DFT results

crystal  space group  case  method  result  expt.
TaCoNiAl  F-43m, no. 216  1/1 superlattice  PBEsol+DMFT  electronic specific-heat coefficient γ 12.888 mJ/(mol K²)  -
ZrS₂  Fd-3m, no. 227  -  DFT (PBEsol)  lowest zone-center optical phonon frequency (negative if imaginary) 59.91 cm^-1; mean linear expansion coefficient α at 300 K 10.44 ppm/°C; average Grüneisen parameter at 300 K 0.787; isobaric heat capacity at 300 K 68.28 J/(mol K); S at 298.15 K 85.77 J/(mol K)  ZrS2 (P-3m1): linear thermal expansion coefficient 11.7 10⁻⁶/K (300 to 1273 K), heat capacity 68.8 J/(mol K) (298 K), standard entropy 18.7 cal/(mol K) (298 K)